Task: estimate the r2SCAN meta-GGA result for tetragonal CrMn2V (space group P4/mmm, #123).
Answer: minimum chromium–manganese bond distance d_min 2.62 angstrom and minimum vanadium–manganese bond distance d_min 2.62 angstrom